Calculated properties

[r2SCAN+rVV10] Ni3PdSb3 (R-3m): net spin moment = 0.00 Bohr magnetons per atom
[PET-OMat-S (machine-learned potential)] CoWMo6 (C2/m) (remark: not the ground state): E_f = 0.10 eV per atom